Task: estimate the HSE06 + SOC result for p-type carriers in Pb2(HF2)(PF6)F2 (space group P-1).
Answer: largest ratio of power factor to scattering time at 300 K 8.1 ×10¹⁰ W/(m K² s), largest ratio of power factor to scattering time at 600 K 14 ×10¹⁰ W/(m K² s) and largest ratio of power factor to scattering time at 900 K 16 ×10¹⁰ W/(m K² s)

Q: What does r2SCAN give for MAX-phase Ti2GaC?
A: The ρ (I ∥ a) at 300 K is 11 micro-ohm cm and the c-axis resistivity at 300 K is 53 micro-ohm cm.

Task: estimate the r2SCAN result for the Mo-Rh-Pt compound MoRh6Pt (space group P4/mmm).
Answer: D(E_F) 1.03 per eV per atom

Task: estimate the HSE06 result for an indium vacancy defect complexed with a silicon-on-gallium substitution in CuAu-type In0.5Ga0.5As (alloy with ordered site occupancy) (remark: Si_Ga–v_In(-2) can rearrange into a lower defect; Si_Ga–v_In can rearrange into a lower defect).
Answer: total magnetic moment in charge state -2 0 μB

Q: What does r2SCAN give for La6AuZn5 (space group Immm)?
A: The elastic stiffness C11 is 92.3 GPa, the elastic stiffness C12 is 41.9 GPa, the elastic stiffness C13 is 25.5 GPa, the elastic stiffness C22 is 75.1 GPa, the elastic stiffness C23 is 41.0 GPa and the elastic stiffness C33 is 90.7 GPa.

Q: What does r2SCAN give for NiAs-type titanium monoselenide?
A: The interband part of Im ε(ω) at a photon energy of 0.5 eV is 40, the interband part of Im ε(ω) at a photon energy of 0.75 eV is 32, the interband part of Im ε(ω) at a photon energy of 1 eV is 29, the interband part of Im ε(ω) at a photon energy of 1.25 eV is 25, the interband part of Im ε(ω) at a photon energy of 1.5 eV is 17 and the interband part of Im ε(ω) at a photon energy of 2 eV is 11.

Task: estimate the r2SCAN+U result for indium gallium chromium oxide (InGaCr2O6) (space group R3).
Answer: elastic stiffness C11 372 GPa, elastic stiffness C12 171 GPa, elastic stiffness C13 145 GPa, elastic stiffness C33 302 GPa, elastic stiffness C44 110 GPa and elastic stiffness C14 -1.8 GPa

Q: What does r2SCAN+U shifted to the HSE06 gap give for rubidium calcium uranium oxide (Rb3Ca2UO6) (space group C2/m)?
A: The direct absorption edge (α = 1 μm⁻¹) is 4.12 eV, the calculated energy difference ΔE (absorption onset minus band gap) is 0.17 eV, the direct absorption edge (α = 10 μm⁻¹) is 5.73 eV, the direct contribution to the absorption coefficient at 589 nm is 0.00 per μm and the photovoltaic efficiency limit of a 0.5 μm film from direct optical transitions is 0.0 %.

Task: estimate the r2SCAN result for NaAlF4 (space group Cmcm).
Answer: unsigned quadrupole coupling constant (QCC) of Al 3.39 MHz and maximum aluminum nuclear quadrupole resonance (NQR) frequency 1.01 MHz

Task: estimate the r2SCAN + SOC result for p-type carriers in Ba(C2H2O4)(C2O4)·2H2O (space group C2/c) (remark: The holes are so heavy that they may hop rather than move in bands, which the calculation assumes).
Answer: largest ratio of power factor to scattering time at 300 K 4.7 ×10¹⁰ W/(m K² s), largest ratio of power factor to scattering time at 600 K 3.3 ×10¹⁰ W/(m K² s) and largest ratio of power factor to scattering time at 900 K 2.8 ×10¹⁰ W/(m K² s)

Q: What does r2SCAN+rVV10 with HSE06 band edges give for RuAl (110) in contact with LiYF4 (112)?
A: The Schottky barrier height for electrons is 3.83 eV.

Q: What does r2SCAN give for the Fe-Ir compound FeIr3 (space group Cmmm)?
A: The elastic stiffness C44 is 225 GPa, the elastic stiffness C55 is 114 GPa and the elastic stiffness C66 is 227 GPa.

Task: estimate the r2SCAN+rVV10 shifted to the HSE06 gap result for CsAuSe (space group Cmcm).
Answer: direct absorption edge (α = 1 μm⁻¹) 2.93 eV, calculated energy difference ΔE (absorption onset minus band gap) 0.35 eV, direct absorption edge (α = 10 μm⁻¹) 3.68 eV, direct contribution to the absorption coefficient at 589 nm 0.00 per μm and photovoltaic efficiency limit of a 0.5 μm film from direct optical transitions 4.5 %

Q: What does r2SCAN give for Sc3O3Se (space group R-3)?
A: The volume is 14.9 A^3/atom.

Q: What does r2SCAN+D3(BJ)-ATM give for ordered Rb1.5K0.5Po (space group P-4m2)?
A: The formation enthalpy is -1.08 eV/atom.

Q: What does r2SCAN give for Y3Mg3Rh2Zn (space group P-62m)?
A: The elastic stiffness C11 is 105 GPa, the elastic stiffness C12 is 56.5 GPa, the elastic stiffness C13 is 63.8 GPa, the elastic stiffness C33 is 101 GPa and the elastic stiffness C44 is 38.0 GPa.

Task: estimate the r2SCAN result for the Mg-Au-Al compound MgAu2Al (space group P4/mmm).
Answer: DOS within ~0.2 eV of E_F 0.247 states/eV per atom, average v_F 11.77 10⁵ m/s, direction-averaged Drude plasma frequency 8.061 eV, intraband plasma energy for polarisation parallel to the basal plane 8.556 eV, Drude ħω_p (c-axis component) 6.966 eV and orientation-averaged ρλ product 10.15 10⁻¹⁶ Ω m²

Task: estimate the r2SCAN result for K3Ta3O6(BO3)2 (space group P-62m).
Answer: formation enthalpy -2.87 eV/atom

Q: What does r2SCAN+rVV10 give for Li15Mg9Pd11AgSn12 (space group P3m1)?
A: The ρ is 6.31 g/cm^3, the energy relative to competing phases is 0 meV per atom, the E_coh per atom is 3.37 eV/atom and the N(E_F) is 0.28 per eV per atom.

Task: estimate the r2SCAN result for Na4ScSbO6 (space group C2).
Answer: elastic stiffness C46 -3.1 GPa

Q: What does r2SCAN give for Y4AuC2Sb (space group P-6m2)?
A: The calculated SOC-corrected band gap is 0.00 eV.

Task: estimate the r2SCAN result for the Hf-Au-Ga compound Hf2AuGa2 (space group P4/mbm).
Answer: V_zz at the Hf nucleus -19.0 ×10²¹ V/m², electric field gradient asymmetry η at the hafnium nucleus 0.02, unsigned quadrupole coupling constant (QCC) of Hf 1547 MHz, maximum hafnium nuclear quadrupole resonance (NQR) frequency 331 MHz, V_zz at the Ga nucleus -6.11 ×10²¹ V/m² and electric field gradient asymmetry η at the gallium nucleus 0.21

Q: What does r2SCAN give for sodium orthotellurate (Na6TeO6) (space group P21/c)?
A: The volume is 12.9 A^3/atom.

Q: What does DD-RSH-CAM give for Mg on In's site in wurtzite InAs (space group P63mc)?
A: The acceptor ionization energy (0/-) is 0.04 eV and the E_c − ε(0/-) is 0.52 eV.

Task: estimate the PBEsol result for the Sr-Pd compound Sr2Pd (space group Fm-3m).
Answer: longitudinal wave velocity of the polycrystalline aggregate 3.107 km s⁻¹, transverse elastic wave velocity in the polycrystal 1.552 km s⁻¹ and Θ_D (elastic) 161.3 K

Task: estimate the PBEsol result for Mg8O2AsS5 (space group P1) (short dopant–dopant distance).
Answer: defect–defect interaction energy (negative if attractive) -1.466 eV

Q: What does r2SCAN give for the (0001) face of strontium magnesium phosphide (SrMg5P4) (space group P-3m1) (top layer a half-occupied layer of Mg, then P)?
A: The Δz of surface Mg (positive away from the slab center) is -0.74 Å.

Q: What does r2SCAN+U give for sodium aluminum chromium fluoride (Na2AlCrF8) (space group Cmmm)?
A: The E_above_hull is 49 meV per atom and the ρ is 3.18 g/cm^3.

Q: What does r2SCAN+rVV10 give for La6Te3SeS2 (space group C2/m)?
A: The CIELAB lightness L* is 50, the a* (CIELAB colour) is 16, the CIE b* is -1 and the C*_ab is 16.

Q: What does HSE06 give for magnesium copper mercury phosphide (Mg3Cu2Hg2P4) (space group P-3m1)?
A: The calculated bandgap energy is 0.00 eV.

Task: estimate the HSE06 result for a selenium vacancy defect in CaYCuTeSe2 (space group Cmcm) (remark: further charges may be stable).
Answer: ε(2+/+) − E_v 0.56 eV, E_c − ε(2+/+) 0.91 eV, ε(+/0) − E_v 0.70 eV and donor ionization energy (+/0) 0.77 eV

Q: What does r2SCAN give for Bi2O2(SeO4) (space group Ccce)?
A: The elastic stiffness C44 is 34.7 GPa, the elastic stiffness C55 is 38.8 GPa and the elastic stiffness C66 is 41.4 GPa.